{"compound": "Au2 Ba3 Ge4 Pd2", "space_group": "#71", "method": "r²SCAN", "formation energy relative to the convex hull [meV/atom]": 24, "cohesion energy [eV per atom]": 4.05, "density of states at the Fermi level [per eV per atom]": 0.69, "unrenormalised electronic heat capacity coefficient [mJ/(mol K²)]": 17.8, "density [g/cm3]": 7.96, "formation energy E_f calculated with spin–orbit coupling (SOC) [eV per atom]": -0.720}
{"compound": "Mn1 Se4 Ta1", "space_group": "#12", "method": "r2SCAN+rVV10", "formation energy relative to the convex hull [meV/atom]": 24, "cohesion energy [eV per atom]": 4.56, "density of states at the Fermi level [per eV per atom]": 0.29, "unrenormalised electronic heat capacity coefficient [mJ/(mol K²)]": 4.14, "density [g/cm3]": 6.80, "formation energy E_f calculated with spin–orbit coupling (SOC) [eV per atom]": -0.794}
{"compound": "ordered LaSb0.8P0.2", "space_group": "#139", "method": "r2SCAN+rVV10", "formation energy relative to the convex hull [meV/atom]": 38, "cohesion energy [eV per atom]": 5.13, "density of states at the Fermi level [per eV per atom]": 0.08, "unrenormalised electronic heat capacity coefficient [mJ/(mol K²)]": 0.36, "density [g/cm3]": 6.02, "formation energy E_f calculated with spin–orbit coupling (SOC) [eV per atom]": -1.547}
{"compound": "Ta1 Te8 V3", "space_group": "#187", "method": "r2SCAN+rVV10", "formation energy relative to the convex hull [meV/atom]": 111, "cohesion energy [eV per atom]": 4.00, "density of states at the Fermi level [per eV per atom]": 0.30, "unrenormalised electronic heat capacity coefficient [mJ/(mol K²)]": 8.6, "density [g/cm3]": 7.11, "formation energy E_f calculated with spin–orbit coupling (SOC) [eV per atom]": -0.401}
{"compound": "Ca2AgAu2", "space_group": "Immm", "method": "r²SCAN", "formation energy relative to the convex hull [meV/atom]": 22, "cohesion energy [eV per atom]": 3.44, "density of states at the Fermi level [per eV per atom]": 0.41, "unrenormalised electronic heat capacity coefficient [mJ/(mol K²)]": 4.85, "density [g/cm3]": 8.23, "formation energy E_f calculated with spin–orbit coupling (SOC) [eV per atom]": -0.671}
{"compound": "τ-manganese aluminum (MnAl)", "space_group": "#123", "measured": "MnAl (τ (L1_0), P4/mmm): density = 5.2 g/cm³", "method": "r²SCAN", "formation energy relative to the convex hull [meV/atom]": 0.0, "cohesion energy [eV per atom]": 3.73, "density of states at the Fermi level [per eV per atom]": 0.36, "unrenormalised electronic heat capacity coefficient [mJ/(mol K²)]": 1.70, "density [g/cm3]": 4.90}
{"compound": "P4 Sc1 Y1 Zr2", "space_group": "#10", "method": "r²SCAN", "formation energy relative to the convex hull [meV/atom]": 26, "cohesion energy [eV per atom]": 5.78, "density of states at the Fermi level [per eV per atom]": 0.40, "unrenormalised electronic heat capacity coefficient [mJ/(mol K²)]": 7.44, "density [g/cm3]": 4.68}
{"compound": "BaYZn2Ge2", "space_group": "P-3m1", "method": "r²SCAN", "formation energy relative to the convex hull [meV/atom]": 27, "cohesion energy [eV per atom]": 3.47, "density of states at the Fermi level [per eV per atom]": 0.61, "unrenormalised electronic heat capacity coefficient [mJ/(mol K²)]": 8.64, "density [g/cm3]": 5.88}
{"compound": "Sn2 Ti5 W1", "space_group": "#139", "method": "r²SCAN", "formation energy relative to the convex hull [meV/atom]": 67, "cohesion energy [eV per atom]": 4.99, "density of states at the Fermi level [per eV per atom]": 0.81, "unrenormalised electronic heat capacity coefficient [mJ/(mol K²)]": 15.28, "density [g/cm3]": 7.81, "formation energy E_f calculated with spin–orbit coupling (SOC) [eV per atom]": -0.248}
{"compound": "Be1 Mn1 Te3 Tl1", "space_group": "#63", "method": "r2SCAN+rVV10", "formation energy relative to the convex hull [meV/atom]": 54, "cohesion energy [eV per atom]": 3.26, "density of states at the Fermi level [per eV per atom]": 0.35, "unrenormalised electronic heat capacity coefficient [mJ/(mol K²)]": 5.04, "density [g/cm3]": 6.74, "formation energy E_f calculated with spin–orbit coupling (SOC) [eV per atom]": -0.366}
{"compound": "Pd2 Si1 Ti1", "space_group": "#63", "method": "r²SCAN", "formation energy relative to the convex hull [meV/atom]": 94, "cohesion energy [eV per atom]": 5.09, "density of states at the Fermi level [per eV per atom]": 0.76, "unrenormalised electronic heat capacity coefficient [mJ/(mol K²)]": 7.16, "density [g/cm3]": 8.07}
{"compound": "Ce2 Na3 Pa1 Se6", "space_group": "#12", "method": "r2SCAN+rVV10", "formation energy relative to the convex hull [meV/atom]": 24, "cohesion energy [eV per atom]": 4.71, "density of states at the Fermi level [per eV per atom]": 0.52, "unrenormalised electronic heat capacity coefficient [mJ/(mol K²)]": 14.8, "density [g/cm3]": 5.41, "formation energy E_f calculated with spin–orbit coupling (SOC) [eV per atom]": -1.782}